Calculations on Al2GaN3 [#71] with DFT (PBEsol) yield an enthalpy of formation of -0.99 eV/atom.
Calculations on Li5ScS4 [P2221] (no spin) with r2SCAN meta-GGA yield an enthalpy of formation of -1.62 eV/atom.
With r2SCAN meta-GGA, we obtain for Ac2CdO4 [#64] an enthalpy of formation of -2.81 eV/atom.
Calculations on Lu2SiBr2 [#164] with r2SCAN+D4 yield an enthalpy of formation of -1.50 eV/atom.